Calculated properties

La-Rh-Bi compound La4Rh7Bi6 [Im-3m] by r2SCAN → electron occupation of the 6s subshell per bismuth atom 1.6, barycentre of the filled part of the Bi 6s band referenced to the Fermi energy -11.54 eV, electron occupation of the 6p subshell per bismuth atom 3.2, barycentre of the filled part of the Bi 6p band referenced to the Fermi energy -3.46 eV
rubidium sodium mercury bromide (RbNaHg2Br6) [R-3], (11-20) facet, 7.1 Å thick film by vdW-DF2 (remark: doubtful: the cells may differ in a second way, such as a distortion that only some of them made, so their differences needn't come from the stated change) → CBM depth below vacuum 4.52 eV
palmierite-type Ba3P2O8, O self-interstitial by r2SCAN with HSE06 band edges → zero-phonon line for electron capture in charge state 0 3.76 eV, classical energy barrier to non-radiative electron capture by the defect in charge state 0 0.00 eV
α-quartz SiO2, C-vacancy pair (C_Si–V_O) by HSE06 (remark: some electrons of C_Si–v_O(-3) may be the host's own; C_Si–v_O(-3) may not be converged) → (2-/3-) thermodynamic transition level above the valence band edge 7.73 eV, (2-/3-) thermodynamic transition level below the conduction band edge 0.05 eV
rubidium thallium thulium chloride (RbTl2TmCl6) [R-3] by r2SCAN+rVV10 shifted to the HSE06 gap → refractive index extrapolated to infinite wavelength 1.79, high-frequency relative permittivity 3.20, refractive index at 589 nm 1.83, static electronic birefringence 0.007, birefringence at 589 nm 0.008, Abbe coefficient 30
Y4AsP2S [P2/m] by r2SCAN → shear modulus 63.1 GPa, Young modulus 153 GPa, Poisson's ratio σ 0.22, ρ_calc 4.75 g cm⁻³, incompressibility K 90.0 GPa, elastic anisotropy index Aᵁ 0.44
scandium oxide (ScO) [C2/m] by a learned potential, on a structure that the potential relaxed and DFT didn't → V_MLIP (MLIP-relaxed geometry, not DFT-relaxed) 12.68 Å³/atom, formation energy from a machine-learning potential on its own relaxed structure without DFT relaxation -3.118 eV/atom, machine-learned force field energy above the hull of competing phases (MLFF-optimised geometry, not optimised by DFT) 191 meV/atom
L10 MnPt, Ir-for-Pt substitution, 1 out of 16 by MS0 → net magnetic moment of the simulation cell (spin only) 0.000 Bohr magnetons
palladium silver oxide (PdAgO2) [Pmmm], +2% biaxial strain in (001), no Poisson relaxation by r2SCAN → DOS within ~0.2 eV of EF 0.407 states/eV per atom, Fermi velocity averaged over the Fermi surface 3.354 10⁵ m/s, strain energy 8.855 meV/atom, mean in-plane stress (negative in compression) 4.945 GPa
La2C3 [I-43d] by r2SCAN → interband part of Im ε(ω) at a photon energy of 3 eV 3.7, interband part of Im ε(ω) at a photon energy of 5 eV 6.3
iron indium oxide (Fe3InO6) [Ia-3], temperature: 300, grain: 50 by r2SCAN+U → four-phonon contribution to the total scattering rate of heat-carrying phonons at 300 K (BTE, r2SCAN+U) 3.6 %, thermal-conductivity-weighted median phonon mean free path Λ50 at 300 K (Boltzmann transport, r2SCAN with Hubbard U) 71.4 nm, κL/κL,bulk for 50 nm grains at 300 K (r2SCAN+U) 50 %
tetragonal Ta2B(001)/orthorhombic SrZrO3(010) stack by r2SCAN+rVV10 with HSE06 band edges (remark: this method failed a lab check: a barrier's change between two metals on one substrate) → Schottky barrier Φn 1.22 eV, Schottky barrier Φp 4.08 eV
Ca-Y-Ag-Al compound Ca2YAg2Al7 [R-3m] by r2SCAN → L* (CIELAB colour) 81, CIE a* -1, b* (CIELAB color) -3, CIELAB chroma C* 3
monoclinic MnNiLa2O6 by r2SCAN+U and HSE06 → high-frequency relative permittivity 5.73, ionic part of the relative permittivity 17.2, refractive index n 2.39, optical birefringence 0.032, optical reflectivity at photon energies below Eg 0.169, optical polarizability 17.1 Å³ per formula unit
Re-Ni compound ReNi [P4/mmm] by r2SCAN+DMFT at 600 K with a fixed double counting → change in resistivity ρ on lowering the assumed scattering rate from Γ to Γ/10 87 %
Zr-Ni-Ir compound ZrNi2Ir [P4/mmm] by r2SCAN → ħω_p (intraband, unscreened) 4.18 eV, unscreened plasma energy (minimum over polarisation directions) 3.94 eV, lowest volume plasmon energy Ep 8.49 eV, fraction of incident sunlight absorbed by an opaque specimen 41 %, T_vis of a 10 nm film 10 %, hyperbolic window width 0.00 eV
W-Mo compound WMo11 [Immm] by r2SCAN → smallest molybdenum–molybdenum separation d_min 2.73 Å, W–Mo nearest-neighbor distance 2.73 Å
Ga4AgCuAs2S4 [C222] by PET-MAD-S 1.6 (machine-learned potential) → heat of formation -0.57 eV/atom
Ba-Ca-Au-Bi compound BaCaAuBi [F-43m] by r2SCAN+SOC → SOC-induced valence-band spin splitting 160 meV, k-linear spin-splitting coefficient of the valence band 2.2 eV Å, conduction band spin-splitting energy 3 meV
(100) C4H6HgN8 surface [I41/a], outermost layer a half-occupied layer of N, subsurface CH by r2SCAN+rVV10 → specific surface energy 0.47 J/m^2
Gd-Pt-Sn compound GdPtSn [Pnma] by r2SCAN → DOS at EF with SOC 0.45 per eV per atom
Pb2TeSe6 [C2/m] by LDA (remark: without LO-TO splitting) → top zone-centre optical mode 175 cm⁻¹
rhombohedral perovskite CsGeCl3 by r2SCAN and r2SCAN+rVV10 → high-frequency relative permittivity 3.91, ionic part of the relative permittivity 7.10, refractive index n 1.98, optical birefringence 0.049, optical reflectivity at photon energies below Eg 0.108, optical polarizability 18.1 Å³ per formula unit
TiSeS4 [P2/m] by PET-OMAD-S+D3(BJ) (machine-learned potential) (remark: doubtful: it relaxed to a cell whose proportions differ from the given one's by over 8%; without LO-TO splitting) → top zone-centre optical mode 368 cm⁻¹